Computed values

compound; symmetry; method; remark; result
Al8SbAs7; F-43m; r²SCAN; signs depend on the cell's orientation; ionic part of the EO coefficient r41 -0.65 pm/V
orthorhombic Ba5Si2N6; P212121, orthorhombic; r²SCAN; signs depend on the cell's orientation; "ionic part of the EO coefficient r63 0.82 pm/V; ionic part of the EO coefficient r41 0.81 pm/V; ionic part of the EO coefficient r52 0.50 pm/V"